Calculated properties

Compound; Space group; Functional; Remark; Theoretical blueshift of the absorption onset from the bandgap [eV]; Direct optical absorption onset E_onset at 10 μm⁻¹ [eV]; α_direct at λ = 589 nm [per μm]; η_max of an ideal 0.5 μm thick solar cell (direct transitions only) [%]
YPdScSe3; #63; r²SCAN shifted to the HSE06 gap; -; 0.15; 2.03; 16; 24.1
Li3TmBi2Se6; C2/m; r²SCAN shifted to the HSE06 gap; 4f levels left out; 0.52; 2.85; 0.00; 7.3
Ba5TiN4F2; #38; r²SCAN shifted to the HSE06 gap; -; 0.22; 2.93; 2.8; 22.8
MgTiN2; #166; r²SCAN shifted to the HSE06 gap; -; 1.27; 2.78; 0.00; 4.7
ordered Cd0.5Zn0.5Te; #160; r²SCAN shifted to the HSE06 gap+SOC; -; 0.14; 2.86; 3.5; 27.6
Na2AgPaSe4; #10; r²SCAN+rVV10 shifted to the HSE06 gap; -; 0.21; 1.90; 17; 28.3
Li3Mg5PbSb3; #160; r²SCAN shifted to the HSE06 gap+SOC; -; 0.90; 2.03; 13; 1.6
MoF4; Fmmm; r²SCAN+U+rVV10 shifted to the HSE06 gap; -; 1.35; 3.42; 0.00; 2.0
ScPuCl5; #15; r²SCAN+rVV10 shifted to the HSE06 gap; -; 0.00; 0.79; 3.0; 21.8
Cs2K2OBr2; #139; r²SCAN+rVV10 shifted to the HSE06 gap; -; 0.18; 4.58; 0.00; 7.7
Ba11Os4O24; #88; r²SCAN shifted to the HSE06 gap; -; 0.03; 1.48; 3.6; 29.6
Rb2PdBr4; #123; r²SCAN+rVV10 shifted to the HSE06 gap; -; 0.91; 3.84; 0.00; 1.4
NaLuTe2; #164; r²SCAN+rVV10 shifted to the HSE06 gap; -; 1.05; 3.10; 0.00; 3.2
K4YNp3S8; #166; r²SCAN+rVV10 shifted to the HSE06 gap; -; 0.05; 1.97; 11; 30.4
Pr2US5; #62; r²SCAN shifted to the HSE06 gap; 4f levels left out; 0.18; 3.44; 2.2; 25.7
Tl3Nd3NpS8; #166; r²SCAN+rVV10 shifted to the HSE06 gap; 4f levels left out; 0.96; 3.33; 0.013; 8.4